[DFT-r2SCAN] Pt4Sr2LiSi3 (space group P-4m2, No. 115): distance to the convex hull = 20 meV per atom, cohesion energy = 5.16 eV per atom, N(EF) = 0.50 per eV per atom, unrenormalised electronic heat capacity coefficient = 11.8 mJ/(mol K²), density = 9.48 g/cm^3, formation energy with SOC = -0.946 eV per atom
[PBEsol+DMFT] SnTaTi (space group I4/mmm, No. 139): electronic heat capacity coefficient = 4.332 mJ/(mol K²)
[r2SCAN+rVV10] Zr2PuK3Te6 (space group C2/m, No. 12): distance to the convex hull = 12 meV per atom, cohesion energy = 4.05 eV per atom, N(EF) = 0.34 per eV per atom, unrenormalised electronic heat capacity coefficient = 9.6 mJ/(mol K²), density = 5.49 g/cm^3, formation energy with SOC = -1.242 eV per atom
[DFT-r2SCAN] Heusler ZnCo2Ge: distance to the convex hull = 41 meV per atom, cohesion energy = 3.73 eV per atom, N(EF) = 0.34 per eV per atom, unrenormalised electronic heat capacity coefficient = 3.20 mJ/(mol K²), density = 9.22 g/cm^3
[DFT-r2SCAN] WTi3 (space group P2_1/m, No. 11): distance to the convex hull = 69 meV per atom, cohesion energy = 5.46 eV per atom, N(EF) = 1.42 per eV per atom, unrenormalised electronic heat capacity coefficient = 13.44 mJ/(mol K²), density = 8.09 g/cm^3, formation energy with SOC = 0.050 eV per atom
[DFT-r2SCAN] GaInCuO4 (space group R3m, No. 160): distance to the convex hull = 79 meV per atom, cohesion energy = 4.48 eV per atom, N(EF) = 0.10 per eV per atom, unrenormalised electronic heat capacity coefficient = 1.68 mJ/(mol K²), density = 6.42 g/cm^3
[r2SCAN+rVV10] glassy 46B2O3-54CaO (mol%) (remark: a learned potential made the glass): S_vib at T = 300 K = 1.85 k_B per atom, zero point energy EZP = 106 meV per atom
[DFT-r2SCAN] Al2CuPt2CrTi2 (space group P-4m2, No. 115): distance to the convex hull = 52 meV per atom, cohesion energy = 5.12 eV per atom, N(EF) = 0.35 per eV per atom, unrenormalised electronic heat capacity coefficient = 6.56 mJ/(mol K²), density = 9.65 g/cm^3, formation energy with SOC = -0.703 eV per atom
[DFT-r2SCAN] CoMnGe (space group P3m1, No. 156): vibrational contribution to the entropy at 50 K = 7.2 J/(mol K), vibrational contribution to the entropy at 100 K = 28.2 J/(mol K), vibrational contribution to the entropy at 200 K = 66.3 J/(mol K), vibrational contribution to the entropy at 298 K = 93.0 J/(mol K), vibrational contribution to the entropy at 600 K = 143.4 J/(mol K), vibrational contribution to the entropy at 1000 K = 181.2 J/(mol K)
[DFT-r2SCAN] ZnPt2Sc (space group I4/mmm, No. 139): distance to the convex hull = 0.0 meV per atom, cohesion energy = 5.26 eV per atom, N(EF) = 0.27 per eV per atom, unrenormalised electronic heat capacity coefficient = 2.52 mJ/(mol K²), density = 13.29 g/cm^3, formation energy with SOC = -1.020 eV per atom
[DFT-r2SCAN] CaSn (space group Cmcm): vibrational contribution to the entropy at 50 K = 11.0 J/(mol K), vibrational contribution to the entropy at 100 K = 31.8 J/(mol K), vibrational contribution to the entropy at 200 K = 61.4 J/(mol K), vibrational contribution to the entropy at 298 K = 80.4 J/(mol K), vibrational contribution to the entropy at 600 K = 114.8 J/(mol K), vibrational contribution to the entropy at 1000 K = 140.0 J/(mol K); vs lab value: standard entropy = 70.7 J/(mol K) (298 K)
[DFT-r2SCAN] GaZnCr4C2 (space group P-6m2, No. 187): distance to the convex hull = 39 meV per atom, cohesion energy = 4.22 eV per atom, N(EF) = 0.30 per eV per atom, unrenormalised electronic heat capacity coefficient = 5.60 mJ/(mol K²), density = 6.38 g/cm^3